DFT results

1. klockmannite copper(II) selenide: vdW-DF-cx volume of the unit cell 246.3 Å³, number of formula units Z 6, volume per atom 20.52 Å³
2. ScPtSn [Pnma]: r²SCAN volume of the unit cell 238.8 Å³, number of formula units Z 4
3. 14H-silicon carbide [P3m1, no. 156]: PET-OMat-S (machine-learned potential) volume of the unit cell 293.6 Å³, number of formula units Z 14
4. B3 beryllium selenide: HSE06 volume of the unit cell (8 atoms) 136.9 Å³
5. beryllium oxide [F-43m, no. 216]: PET-OMat-S+D3(BJ) (machine-learned potential) volume of the unit cell 55.20 Å³, number of atoms in the cell 8, volume per atom 6.900 Å³
6. In2CuSn3 [P6_3/mmc, no. 194]: PBEsol volume of the unit cell 298.0 Å³, number of atoms in the cell 12
7. TaAu [Cmcm, no. 63]: TM volume of the unit cell (8 atoms) 137.5 Å³
8. Sc3RuAl2 [P4/mmm]: r²SCAN volume of the unit cell 109.7 Å³, number of formula units Z 1, volume per atom 18.28 Å³
9. ordered CoGe0.5Si0.5 [P2_1, no. 4]: PET-OMAD-S (machine-learned potential) volume of the unit cell 89.69 Å³, number of atoms in the cell 8
10. YClI2 [C2/m, no. 12]: HSE06+D3 volume of the unit cell 674.6 Å³, number of atoms in the cell 16
11. TiNiAl3 [P3m1, no. 156]: SevenNet-l3i5 (machine-learned potential) volume of the unit cell (Z = 1) 79.93 Å³
12. RbNaLiTlF6 [P2_1, no. 4]: r²SCAN volume of the unit cell (Z = 2) 283.8 Å³
13. Sc2SeTe2 [R-3m]: r2SCAN+rVV10 volume of the unit cell (hexagonal axes) 411.8 Å³, number of formula units Z 3
14. CaMgGa3 [Cmcm, no. 63]: r²SCAN volume of the unit cell 432.6 Å³, number of formula units Z 4
15. LaZnSi [P-6m2, no. 187]: MACE-MPA-0 (machine-learned potential) volume of the unit cell (Z = 1) 67.69 Å³, volume per atom 22.56 Å³
16. ScIn3AlGaN6 [Cm]: PBE volume of the unit cell (24 atoms) 343.5 Å³